Calculated properties

## N₂NbTi in P4/mmm
DFT-PBE results
conventional cell volume (Z = 3): 123.0 Å³

## PdCu2Sn4 in R-3m
DFT-PBEsol results
conventional cell volume (hexagonal axes, Z = 3): 421.3 Å³

## RbTaSI4 in C2
HSE06+D3 results
conventional cell volume (Z = 2): 546.7 Å³
volume per atom: 39.05 Å³

## F₆MnPbZn in P312
DFT (r2SCAN) results
conventional cell volume (Z = 1): 134.4 Å³

## LaScOSe2 in P4/nmm
DFT-PBEsol results
conventional cell volume (10 atoms): 215.5 Å³

## NiO₃V in C2
r2SCAN+U results
conventional cell volume (20 atoms): 196.4 Å³

## cubic BN
hybrid DFT (HSE06) results
conventional cell volume (Z = 4): 46.58 Å³

## Cr₃W₅ in Im3̄m
rMS-RPBEl results
conventional cell volume: 228.0 Å³
number of atoms in the cell: 16
volume per atom: 14.25 Å³

## C₂NTi₃ in P3̄m1
DFT (r2SCAN) results
conventional cell volume (Z = 1): 59.47 Å³
volume per atom: 9.912 Å³

## AsCa₂Li₂Sb in P4mm
DFT-PBE results
conventional cell volume (6 atoms): 179.4 Å³

## Ba₂GeO₆Zr in Fm3̄m
DFT (LDA) results
conventional cell volume: 512.3 Å³
number of formula units Z: 4

## BaPdAgCd in R3m
DFT-PBEsol results
conventional cell volume (hexagonal axes, Z = 3): 310.7 Å³

## Ag₄Cu₄Ir in I4/mmm
DFT (r2SCAN) results
conventional cell volume: 258.6 Å³
number of atoms in the cell: 18
volume per atom: 14.37 Å³

## CdHf₂MgO₆ in Amm2
r2SCAN+D3(BJ) results
conventional cell volume (20 atoms): 231.3 Å³
volume per atom: 11.56 Å³

## Ni₂SeTe in P6̄m2
DFT-PBE results
conventional cell volume: 68.27 Å³
number of atoms in the cell: 4
volume per atom: 17.07 Å³

## FePTe in P2₁/c
hybrid DFT (HSE06) results
conventional cell volume: 195.0 Å³
number of atoms in the cell: 12
volume per atom: 16.25 Å³

## HgMgSe₂ in I4̄2d
r2SCANh results
conventional cell volume: 441.8 Å³
number of formula units Z: 4

## Cl₆KMgSb in P312
PET-OMat-S (machine-learned potential) results
conventional cell volume: 278.8 Å³
number of formula units Z: 1
volume per atom: 30.98 Å³

## AlB2-type HfB2 in P6/mmm
hybrid DFT (HSE06) results
conventional cell volume: 29.60 Å³
number of atoms in the cell: 3

## As₂BaFeMn in I4̄m2
DFT (r2SCAN) results
conventional cell volume: 223.7 Å³
number of atoms in the cell: 10

## BrCl₃KPdRb in Pm
PET-MAD-S 1.6 (machine-learned potential) results
conventional cell volume (7 atoms): 222.7 Å³

## HLiO in P2₁2₁2₁
DFT (r2SCAN) results
conventional cell volume: 93.24 Å³
number of formula units Z: 4

## CoFe₄La₂O₁₅Sr₃ in R3̄m
r2SCAN+U results
conventional cell volume (hexagonal axes): 866.2 Å³
number of atoms in the cell: 75

## GdYN2 in P4/mmm
PET-OMat-S (machine-learned potential) results
conventional cell volume (Z = 1): 60.49 Å³
volume per atom: 15.12 Å³